DFT results

compound  space group  case  theory  remark  result
FeFr2Se2  Ibam  -  r2SCAN+rVV10  -  energy above hull 30 meV/atom; density 6.09 g/cm³; formation energy with spin-orbit coupling -1.009 eV/atom
glaserite-type Na3FeP2O8  -  T = 300 K  r2SCAN+U  -  cubic forces at classical thermal displacements percent of harmonic 14; four phonon percent of heat carrying phonons scattering 25; tunnelling percent of conductivity 35
ScRbS2  R-3m  free carriers (electrons)  r2SCAN+SOC  -  Seebeck coefficient at 300 K (doping 1e+18 per cm³) -569 μV/K; Seebeck coefficient at 300 K (doping 1e+19 per cm³) -372 μV/K; Seebeck coefficient at 300 K (doping 1e+20 per cm³) -185 μV/K; Seebeck coefficient at 300 K (doping 1e+21 per cm³) -57 μV/K
BiY2Rb3Se6  C2/m  -  r2SCAN+rVV10 shifted to the HSE06 gap  -  onset of direct absorption at 1 per μm 3.56 eV; computed onset above band gap 0.33 eV; onset of direct absorption at 10 per μm 3.63 eV; direct absorption at 589 nm 0.00 per μm; efficiency of an ideal solar cell 0.5 μm thick by direct absorption 0.9 %
TaZn2N3  Cmc2_1  -  DFT-HSE06  -  complexity factor of the electrons in HSE06 1.2; electron mass in HSE06, in the lightest direction 0.45 mₑ; electron mass in HSE06, in the heaviest direction 1.28 mₑ; least vertical distance from the electrons' band to the next, near its edge, in HSE06 0.94 eV; assured complexity factor of the electrons in HSE06 1.2; assured density-of-states mass of the electrons in HSE06 0.88 mₑ
Pt2BaAs2  I4/mmm  -  DFT-HSE06  -  computed band gap 0.00 eV
NbBi3O7  P-1  V_O, Wyckoff position 2i (0.28, 0.04, 0.43)  r2SCAN with HSE06 band edges  further charges may be stable; By its imaginary polar vibration the perfect crystal would distort at 0 K, and these numbers are for the undistorted form  transition level above valence band (+2/0) 2.70 eV; transition level below conduction band (+2/0) 0.81 eV
BiLi2CsBr6  R-3  Na_Li, 1 of 6 replaced  DFT-PBEsol  -  computed widest gap near the Fermi level 3.338 eV; computed gap between filled and empty levels 3.338 eV
CuCa2TeO6  P2_1/c  -  DFT-r2SCAN  -  volume 11.8 Å³ per atom
SiSeS  Ima2  (001) face  r2SCAN+rVV10  -  surface energy 0.13 J/m²
LaSi3N5  P2_12_12_1  T = 300 K  DFT-r2SCAN  -  median free path (heat carriers) 150 nm; median speed (heat carriers) 3.5 km/s; median lifetime (heat carriers) 34 ps
SnLiSi3P4  C2/m  -  DFT-HSE06  -  computed least direct gap 1.37 eV